| Formula | Space group | Case | expt. | Method | Remark | Energy of formation [eV per atom] |
|---|---|---|---|---|---|---|
| ScFeC | P42/mmc, No. 131 | - | - | r2SCAN | - | -0.29 |
| Lu2VPO8 | I-4m2, No. 119 | - | - | LDA | - | -3.31 |
| A-type Y2O3 | P-3m1 | - | Y2O3 (Ia-3): formation enthalpy -1900 kJ/mol (298 K) | r2SCAN | doubtful: it includes the strain energy of another functional's geometry | -3.88 |
| Cs4CuAuSb2 | C2/m, No. 12 | - | - | r2SCAN+rVV10 | - | -0.52 |
| CuZrN2 | P63/mmc, No. 194 | - | - | r2SCAN | - | -0.66 |
| Na2CaGe | Pmmn, No. 59 | - | - | r2SCAN | - | -0.31 |
| NbIr3 | Pm-3m, No. 221 | - | - | LDA | - | -0.62 |
| TaNb2Pd2 | I4/mmm | - | - | r2SCAN | - | -0.27 |
| CsAuTe | Pmma, No. 51 | - | - | HSE06 | - | -0.81 |
| BaMg2AgIn | I4mm | - | - | r2SCAN | - | -0.29 |
| TiO(SeO4) | P21/c, No. 14 | - | - | r2SCAN+rVV10 | - | -1.77 |
| TaNiGa | Cmcm, No. 63 | spin-restricted | - | r2SCAN+rVV10 | - | -0.40 |
| NaAlGa | P4/nmm | - | - | revPBE+D3(BJ) | doubtful: it includes the strain energy of another functional's geometry | -0.05 |
| Li2Ni3O6 | C2/m, No. 12 | - | - | r2SCANh | - | -1.42 |
| Au3MgZn2 | P-3m1, No. 164 | - | - | LDA | doubtful: it includes the strain energy of another functional's geometry | -0.37 |
| NaCa4(BO3)3 | C2 | - | - | r2SCAN | - | -2.99 |
| PdGeS3 | Pmma, No. 51 | - | - | HSE06 | - | -0.47 |
| Ru2TiSi | Fm-3m, No. 225 | - | - | PBE | - | -0.87 |
| ScIrSi3 | I4mm | - | - | PBEsol | doubtful: it includes the strain energy of another functional's geometry | -0.68 |
| LuRhPtSnSi | P4/nmm, No. 129 | - | - | r2SCAN | - | -0.99 |
| tetragonal LaVO4 | I41/amd, No. 141 | - | - | r2SCAN | - | -3.29 |
| CsRaF3 | R3c, No. 161 | - | - | r2SCAN+rVV10 | - | -3.55 |
| ordered VGa0.5Al2.5 | P-4m2, No. 115 | - | - | r2SCAN | - | -0.32 |
| TiTaCo6 | P-6m2, No. 187 | - | - | PBEsol | - | -0.26 |
| Ca4N2S | Fd-3m, No. 227 | - | - | r2SCAN | - | -1.34 |
| GeClF | P21/c, No. 14 | - | - | r2SCAN+rVV10 | - | -1.58 |
| NbTeF2 | P4/mmm | - | - | SevenNet-l3i5 (machine-learned potential) | - | -1.71 |
| Hf2CN | R3m, No. 160 | - | - | r2SCAN | - | -1.14 |
| Ti2WAl | Fm-3m, No. 225 | - | - | r2SCAN | - | -0.27 |
| Ga2GeTe4 | P-3m1, No. 164 | - | - | r2SCAN | - | -0.25 |
| MgAl2S4 | R-3m, No. 166 | - | - | r2SCAN | - | -1.37 |
| ordered TlI0.5Br0.5 | Fm-3m, No. 225 | - | - | rev-vdW-DF2 | - | -0.73 |